{"formula": "BaRh2Sb2", "sg": "I4/mmm, No. 139", "xc": "PBEsol+DMFT", "electronic heat capacity coefficient [mJ/(mol K²)]": 12.585}
{"formula": "TiP", "sg": "P-6m2", "xc": "PBEsol+DMFT", "electronic heat capacity coefficient [mJ/(mol K²)]": 10.498}
{"formula": "ZrRuFeSn", "sg": "F-43m", "case": "(110) surface, 6.7 Å film", "xc": "PBEsol+DMFT", "electronic heat capacity coefficient [mJ/(mol K²)]": 36.032}
{"formula": "Co3CuMg2", "sg": "P3m1, No. 156", "case": "at a pressure of 4.5 GPa", "xc": "PBEsol+DMFT", "electronic heat capacity coefficient [mJ/(mol K²)]": 56.634}
{"formula": "SrCo2PAs", "sg": "I4mm, No. 107", "case": "(100) facet, 3.8 Å thick layer", "xc": "PBEsol+DMFT", "electronic heat capacity coefficient [mJ/(mol K²)]": 35.650}
{"formula": "Pd4SO3", "sg": "I-42m", "xc": "PBEsol+DMFT", "electronic heat capacity coefficient [mJ/(mol K²)]": 2.696}
{"formula": "NbPtS3Se", "sg": "Pm, No. 6", "xc": "PBEsol+DMFT", "electronic heat capacity coefficient [mJ/(mol K²)]": 7.686}
{"formula": "Sn2TiTe2Se4", "sg": "C2/m, No. 12", "xc": "PBEsol+DMFT", "electronic heat capacity coefficient [mJ/(mol K²)]": 9.288}
{"formula": "ScNbGe", "sg": "I4/mmm, No. 139", "xc": "PBEsol+DMFT", "electronic heat capacity coefficient [mJ/(mol K²)]": 9.636}
{"formula": "ZrRuCo4", "sg": "F-43m, No. 216", "case": "biaxially strained by +1% in the (001) plane", "xc": "PBEsol+DMFT", "electronic heat capacity coefficient [mJ/(mol K²)]": 74.70}
{"formula": "MoRu6", "sg": "C2/m, No. 12", "xc": "PBEsol+DMFT", "electronic heat capacity coefficient [mJ/(mol K²)]": 21.833}
{"formula": "Nb2GaC MAX phase", "sg": "P63/mmc", "xc": "PBEsol+DMFT", "electronic heat capacity coefficient [mJ/(mol K²)]": 4.584}
{"formula": "Cr2MoVN4", "sg": "P-6m2, No. 187", "case": "biaxially strained by -2.25% in the (0001) plane", "xc": "PBEsol+DMFT", "electronic heat capacity coefficient [mJ/(mol K²)]": 12.760}
{"formula": "Ru2Al3", "sg": "I4/mmm, No. 139", "xc": "PBEsol+DMFT", "electronic heat capacity coefficient [mJ/(mol K²)]": 3.010}
{"formula": "HfTi2N2", "sg": "Immm", "case": "(010) surface, 4.1 Å film", "xc": "PBEsol+DMFT", "electronic heat capacity coefficient [mJ/(mol K²)]": 11.240}
{"formula": "Pd8SbTe2", "sg": "C2/m, No. 12", "case": "(100) facet, 7.1 Å thick layer", "xc": "PBEsol+DMFT", "electronic heat capacity coefficient [mJ/(mol K²)]": 6.62}
{"formula": "Fe5SbAs3", "sg": "Imm2", "case": "+4.5% shear strain between [001] and [100]", "xc": "PBEsol+DMFT", "electronic heat capacity coefficient [mJ/(mol K²)]": 93.06}
{"formula": "Ti3SbO2", "sg": "P-3m1", "case": "at 9 GPa", "xc": "PBEsol+DMFT", "electronic heat capacity coefficient [mJ/(mol K²)]": 17.352}
{"formula": "Zr3NiO", "sg": "Cmcm", "xc": "PBEsol+DMFT", "electronic heat capacity coefficient [mJ/(mol K²)]": 8.720}
{"formula": "Co4Hf3Ga", "sg": "Im-3m", "xc": "PBEsol+DMFT", "electronic heat capacity coefficient [mJ/(mol K²)]": 34.968}
{"formula": "Ta5Fe", "sg": "P4/mmm", "xc": "PBEsol+DMFT", "electronic heat capacity coefficient [mJ/(mol K²)]": 15.324}
{"formula": "Ca3Ni2O6", "sg": "I4/mmm, No. 139", "xc": "PBEsol+DMFT", "electronic heat capacity coefficient [mJ/(mol K²)]": 66.81}
{"formula": "Rh6Cu3Sn2Si", "sg": "Immm, No. 71", "xc": "PBEsol+DMFT", "electronic heat capacity coefficient [mJ/(mol K²)]": 13.68}
{"formula": "NbRuCoTi", "sg": "F-43m, No. 216", "xc": "PBEsol+DMFT", "remark": "not the ground state", "electronic heat capacity coefficient [mJ/(mol K²)]": 32.756}
{"formula": "HfCo2P2", "sg": "P-3m1", "case": "(10-11) surface, 13.9 Å film", "xc": "PBEsol+DMFT", "electronic heat capacity coefficient [mJ/(mol K²)]": 21.740}
{"formula": "Ir7Co", "sg": "Fm-3m, No. 225", "xc": "PBEsol+DMFT", "electronic heat capacity coefficient [mJ/(mol K²)]": 35.632}
{"formula": "FeSi-type chromium monosilicide (CrSi)", "xc": "PBEsol+DMFT", "electronic heat capacity coefficient [mJ/(mol K²)]": 9.358}
{"formula": "Y2Rh", "sg": "R-3m, No. 166", "case": "constrained to the La2Rh lattice", "xc": "PBEsol+DMFT", "electronic heat capacity coefficient [mJ/(mol K²)]": 6.837}
{"formula": "VPt5Ag2", "sg": "I4/mmm, No. 139", "xc": "PBEsol+DMFT", "electronic heat capacity coefficient [mJ/(mol K²)]": 22.800}
{"formula": "Ta2W3CrN6", "sg": "C2/m, No. 12", "xc": "PBEsol+DMFT", "electronic heat capacity coefficient [mJ/(mol K²)]": 13.91}
{"formula": "V2Fe", "sg": "P-3m1, No. 164", "case": "at a pressure of 7.5 GPa", "xc": "PBEsol+DMFT", "electronic heat capacity coefficient [mJ/(mol K²)]": 4.482}
{"formula": "RhCo2Ni", "sg": "P4mm", "xc": "PBEsol+DMFT", "electronic heat capacity coefficient [mJ/(mol K²)]": 53.52}